Within HSE06 hybrid DFT, ottemannite (Sn2S3) [Pnma] (+0.5% uniaxial strain along [010]) is found to have a longest distance from S to its first shell of neighbours of 2.687 Å and a mean transverse strain of -0.287 %.